With DFT (LDA), we obtain for RbAsF6 (R-3, #148) a cell volume (hexagonal axes, Z = 3) of 327.9 Å³.
With DFT-PBE, we obtain for Tm2HfV2Sb6 (Pmmn) a cell volume of 511.5 Å³ and a number of atoms in the cell of 22.
With DFT-PBEsol, we obtain for LiNi2Al (Fm-3m, #225) a cell volume of 177.1 Å³, a number of atoms in the cell of 16 and a volume per atom of 11.07 Å³.
Calculations on FeN4 (P-1, #2) with DFT-r2SCAN yield a cell volume of 37.25 Å³ and a number of atoms in the cell of 5.
Calculations on HgIn2S4 thiospinel with RPBE yield a cell volume (56 atoms) of 1397 Å³ and a volume per atom of 24.94 Å³.
Calculations on Sn2NF4Br (Pmmm, #47) with PET-MAD-S 1.6 (machine-learned potential) yield a cell volume of 168.7 Å³ and a number of formula units Z of 1.
Calculations on Sc16Ge15MoO56 (R-3m, #166) with DFT-r2SCAN yield a cell volume (hexagonal axes) of 2682 Å³ and a number of atoms in the cell of 264.
Calculations on CrRhO3 (R3c) with DFT-HSE06 yield a cell volume (hexagonal axes, 30 atoms) of 300.9 Å³.
With DFT-PBEsol, we obtain for SbAsN6 (R3, #146) a cell volume (hexagonal axes, Z = 3) of 280.6 Å³.
With DFT-r2SCAN, we obtain for BaMg2InGa (I4mm, #107) a cell volume of 278.3 Å³, a number of atoms in the cell of 10 and a volume per atom of 27.83 Å³.
Calculations on Fr2AuCl5 (P4/mmm) with DFT-HSE06 (remark: doubtful: it relaxed to a cell whose proportions differ from the given one's by over 8%) yield a cell volume (Z = 1) of 306.3 Å³ and a volume per atom of 38.29 Å³.
With r²SCAN+rVV10, we obtain for lizardite (Mg3H4Si2O9) (P31m, #157) a cell volume (Z = 1) of 175.7 Å³.
With PBEsol+SOC, we obtain for TaRu3 (Pm-3m, #221) a cell volume of 57.26 Å³, a number of formula units Z of 1 and a volume per atom of 14.31 Å³.
Calculations on Mg2C (Fm-3m) with r²SCAN+D4 yield a cell volume of 157.7 Å³ and a number of atoms in the cell of 12.
Calculations on CoPtNi (I4mm, #107) with DFT-PBE yield a cell volume (6 atoms) of 75.97 Å³ and a volume per atom of 12.66 Å³.
With DFT-r2SCAN, we obtain for TiCuGe (P6_3mc, #186) a cell volume of 85.98 Å³, a number of formula units Z of 2 and a volume per atom of 14.33 Å³.
Calculations on Hf3Ta4N7 (C2/m, #12) with DFT-PBEsol yield a cell volume of 305.0 Å³ and a number of atoms in the cell of 28.
With r²SCAN+D4, we obtain for (Br2)(NH3)2 (C2/m, #12) a cell volume of 253.2 Å³, a number of atoms in the cell of 20 and a volume per atom of 12.66 Å³.
Calculations on IrGa2Al (P6_3/mmc, #194) with DFT-r2SCAN yield a cell volume (Z = 2) of 125.4 Å³ and a volume per atom of 15.67 Å³.
With PET-MAD-S 1.6 (machine-learned potential), we obtain for Sc2RhPd (Fm-3m, #225) a cell volume (Z = 4) of 274.7 Å³ and a volume per atom of 17.17 Å³.
With r²SCAN+U, we obtain for Fe2RhBO6 (Pnma, #62) a cell volume (Z = 4) of 388.4 Å³ and a volume per atom of 9.710 Å³.
Calculations on Hf3Rh (Pm-3n) with DFT (LDA) yield a cell volume (Z = 2) of 146.3 Å³.
With DFT-PBE, we obtain for BaSrTiPbO6 (Pmm2, #25) a cell volume (Z = 1) of 147.0 Å³.
Calculations on VN (F-43m) with MACE-MPA-0 (machine-learned potential) yield a cell volume of 83.12 Å³ and a number of atoms in the cell of 8.